DFT results

Crystal, Space group, Method, Lightness in the CIE L*a*b* color space, CIELAB a*, CIE 1976 b* coordinate, CIELAB chroma C*
Au1 Ni1 Sc2, P4/mmm, r²SCAN, 65, 3, 0.00, 3
Mg1 Rh5 Ta4, P4/mmm, r²SCAN, 80, -3, 4, 5
Al2 Cu1 Pt1, Fm-3m, r²SCAN, 78, -2, 1, 2
Ba2In2Sn, C2/m, r²SCAN, 73, 0.00, -1, 1
Ag2 Au1 Y3, P-3m1, r²SCAN, 70, 7, 12, 14
SrMgRhCu, R3m, r²SCAN, 77, -1, 1, 2
Al3 Ga2 Mg2, Cmmm, r²SCAN, 93, -1, 0.00, 1
As2 Ca1 La1 Pt2, P-3m1, r²SCAN, 67, 5, 5, 7
Ca2Ag3Au4, Fmmm, r²SCAN, 85, -2, 13, 13
As1 Sb4 Se3 Y8, R-3m, r²SCAN+rVV10, 63, 0.00, -4, 4
As1 Ge1 Ni3, Pmmn, r²SCAN, 74, 2, 9, 9
Ag1 Ca2 Sn2, C2/m, r²SCAN, 77, 1, 1, 2
Ba3SrAl8, R3m, r²SCAN, 81, 2, 0.00, 2
Ba1 Pd12 Si6, R-3m, r²SCAN, 76, -6, 7, 9
As1 P1 Sc2, P6_3/mmc, r²SCAN, 69, 0.00, -3, 3
Ga2 Ni2 Sc1, I4/mmm, r²SCAN, 74, 7, 4, 8
Ca1 In7 Pd2, I4/mmm, r²SCAN, 88, -3, 2, 4
Al7 La2 Zn1, P4mm, r²SCAN, 82, 1, -1, 1
Ca3 Ga9 Ru2, Immm, r²SCAN, 77, 2, 0.00, 2
Au1 Ni4 Sc1, F-43m, r²SCAN, 83, 1, 10, 10
Ni5 Pd1 Sc6, Cmmm, r²SCAN, 65, 7, -1, 7
In3 La1 Pt2, P6/mmm, r²SCAN, 76, 7, 9, 12
As3 Ca1 Pd4, P4/mmm, r²SCAN, 72, -4, 6, 7
Ag5 Al1, Pmmn, r²SCAN, 90, 4, 11, 12